When Bi₂Te₃ [Fdd2] is calculated with PBEsol (remark: doubtful: the gap is so narrow that the bands may be inverted), the harmonic average of the effective mass of holes over crystal directions is 0.284 m_e. When Bi2Te3 (R-3m) is measured, the hole mass is 0.21 m_e (300 K).

We ran HSE06 on a random alloy of Gd2MoTiO7 [I41/a] and found that its computed band gap is 1.45 eV.

We ran r2SCAN+U on columbite-type NiV₂O₆ [Pbcn] (at 600 K) and found that its wavenumber below which modes carry 50% of the heat in a polycrystal with 100 nm grains is 90 1/cm and its wavenumber below which modes carry 90% of the heat in a polycrystal with 100 nm grains is 288 1/cm.

We ran r2SCAN+rVV10 on Rb₆AuBr₅ [C2/m] and found that its me* is 1.50 m_e.

We ran mBEEF on YInS2 [P63/mmc] and found that its me* is 0.48 m_e.

We ran r2SCAN on Ni₄Al₃Ge [R3] and found that its average imaginary part of the interband relative permittivity (800–2500 nm) is 22.

When holes in PtGeSe4 [C2/m] is calculated with HSE06 + SOC, the Seebeck coefficient at 900 K and a carrier concentration of 1e+18 cm⁻³ is 479 μV/K, the Seebeck coefficient at 900 K and a carrier concentration of 1e+19 cm⁻³ is 394 μV/K, the Seebeck coefficient at 900 K and a carrier concentration of 1e+20 cm⁻³ is 209 μV/K and the Seebeck coefficient at 900 K and a carrier concentration of 1e+21 cm⁻³ is 83 μV/K.

We ran PBEsol+U on Sr₃ZnO₄ [Pm-3m] and found that its mean atomic volume is 15.3 Å3/atom.

When Ba3SrIn4 [P4/mmm] is calculated with r2SCAN, the slope of ln(magnetic moment) vs. ln(volume) is 2.62 and the bulk modulus −V(∂P/∂V) is 23.8 GPa.

When CsNbI6 [R-3m] is calculated with PET-MAD-S 1.6 (machine-learned potential), the mean atomic volume is 48.1 Å3/atom.

We ran HSE06 on apatite-type Ba₂La₃Si₃O₁₂F and found that its high-frequency dielectric constant is 3.14, its refractive index n is 1.77, its refractive index anisotropy (Δn) is 0.005, its electronic zero-frequency reflectivity R(0) is 0.078 and its optical polarizability is 31.5 Å³ per formula unit.

We ran HSE06 on lanthanum substituting for calcium in Na₂Ca₃B₅O₈(SO₄)₂(OH)₂Cl [C2/c] (site 8f at 0.09 0.26 0.6) and found that its (+/0) defect level above the top of the valence band is 6.19 eV, its (+/0) defect level below the bottom of the conduction band is 1.32 eV, its (0/-) defect level above the top of the valence band is 6.41 eV and its (0/-) defect level below the bottom of the conduction band is 1.10 eV.

We ran r2SCAN on PdAl [Pmmn] (on the lattice of NiAl) and found that its min. optical phonon freq. at Γ (imag. as negative) is 116.0 1/cm.

We ran r2SCAN+rVV10 on BaGa₂Se₂S₂ [Cccm] (at 600 K) and found that its wavenumber below which modes carry 50% of the heat in a polycrystal with 100 nm grains is 53 1/cm and its wavenumber below which modes carry 90% of the heat in a polycrystal with 100 nm grains is 161 1/cm.

When Hf₂Ru₂SiGe₃ [Amm2] is calculated with LDA (remark: doubtful: it includes the strain energy of another functional's geometry), the ΔEf is -0.46 eV atom⁻¹.

We ran PET-OMAD-S (machine-learned potential) on TiIr₃ [R-3m] and found that its bulk modulus B0 is 295 GPa.